With r²SCAN+rVV10, we obtain for LaTlI in R-3m, #166 a hull distance of 0.0 meV/atom, an E_coh of 3.80 eV/atom, a crystallographic density Dx of 7.04 g/cm^3 and a spin-orbit-corrected formation energy per atom of -1.147 eV/atom.
Calculations on SnBa3P3 in P21/c, #14 with r²SCAN+rVV10 yield a hull distance of 0.0 meV/atom, an E_coh of 4.09 eV/atom, a crystallographic density Dx of 4.70 g/cm^3 and a spin-orbit-corrected formation energy per atom of -1.116 eV/atom.
With r2SCAN, we obtain for SnNaCsF6 in Pbcn, #60 a hull distance of 0.0 meV/atom, an E_coh of 4.12 eV/atom, a crystallographic density Dx of 4.17 g/cm^3 and a spin-orbit-corrected formation energy per atom of -2.977 eV/atom.
With r²SCAN+rVV10, we obtain for C8H16Cl2S2Se in C2/c, #15 a hull distance of 45 meV/atom, an E_coh of 4.01 eV/atom and a crystallographic density Dx of 1.83 g/cm^3.
With r²SCAN+U, we obtain for FeLuPoO6 in P-31c, #163 a hull distance of 70 meV/atom, a crystallographic density Dx of 7.76 g/cm^3 and a spin-orbit-corrected formation energy per atom of -1.831 eV/atom.
Calculations on C12H18IN in P21, #4 with r²SCAN+rVV10 yield a hull distance of 126 meV/atom, an E_coh of 4.51 eV/atom, a crystallographic density Dx of 1.65 g/cm^3 and a spin-orbit-corrected formation energy per atom of -0.108 eV/atom.
With r²SCAN+rVV10, we obtain for C7H13BCl3NTi in P21, #4 a hull distance of 126 meV/atom, an E_coh of 4.46 eV/atom and a crystallographic density Dx of 1.57 g/cm^3.
With r²SCAN+rVV10, we obtain for Tl2InI5 in Cm a hull distance of 92 meV/atom, an E_coh of 2.42 eV/atom, a crystallographic density Dx of 5.28 g/cm^3 and a spin-orbit-corrected formation energy per atom of -0.539 eV/atom.
With r²SCAN+rVV10, we obtain for Cs6GaAs3 in P21/m a hull distance of 0.0 meV/atom, an E_coh of 2.31 eV/atom and a crystallographic density Dx of 4.85 g/cm^3.
With r²SCAN+rVV10, we obtain for HgBa2 in I4/mmm, #139 a hull distance of 0.0 meV/atom, an E_coh of 2.17 eV/atom, a crystallographic density Dx of 5.95 g/cm^3 and a spin-orbit-corrected formation energy per atom of -0.472 eV/atom.
Measurements on Hg3Se2Cl2 (I213) find a density of 7.65 g/cm³ (cubic, X-ray density). Calculations on Hg3Se2Cl2 in I213, #199 with r²SCAN+rVV10 yield a hull distance of 0.0 meV/atom, an E_coh of 2.05 eV/atom, a crystallographic density Dx of 7.42 g/cm^3 and a spin-orbit-corrected formation energy per atom of -0.586 eV/atom.
Experimentally, Sr3P2 (phase not stated) has a density of 2.68 g/cm³. Calculations on Sr3P2 in Ia-3 with r²SCAN+rVV10 yield a hull distance of 28 meV/atom, an E_coh of 3.83 eV/atom and a crystallographic density Dx of 3.02 g/cm^3.